Computed values

CuIr2Y2 (C2/c, #15)
functional: DFT-r2SCAN
energy above hull: 34 meV/atom
cohesive energy: 5.96 eV/atom
states at Fermi level: 0.46 per eV per atom
unenhanced Sommerfeld coefficient: 5.40 mJ/(mol K²)
density: 10.63 g/cm³
formation energy with spin-orbit coupling: -0.670 eV/atom

Ca2PI (R-3m)
functional: DFT-PBEsol
lowest optical phonon at the zone centre (negative if imaginary): 70.57 cm⁻¹
mean linear thermal expansion coefficient at 300 K: 18.36 10⁻⁶/K
thermal expansion coefficient across the c axis at 300 K: 15.85 10⁻⁶/K
thermal expansion coefficient along the c axis at 300 K: 23.36 10⁻⁶/K
mean Grüneisen parameter at 300 K: 1.466
heat capacity at constant pressure at 300 K: 96.48 J/(mol K)

CuRhNiSr (R3m, #160)
functional: DFT-r2SCAN
energy above hull: 38 meV/atom
cohesive energy: 4.06 eV/atom
states at Fermi level: 0.59 per eV per atom
unenhanced Sommerfeld coefficient: 5.52 mJ/(mol K²)
density: 6.61 g/cm³

Al5GaSb6 (C222, #21)
functional: PET-OMAD-S (machine-learned potential)
lowest optical phonon at the zone centre (negative if imaginary): 60.19 cm⁻¹
mean linear thermal expansion coefficient at 300 K: 3.528 10⁻⁶/K
mean Grüneisen parameter at 300 K: 0.400
heat capacity at constant pressure at 300 K: 275.4 J/(mol K)
entropy at 298.15 K: 403.2 J/(mol K)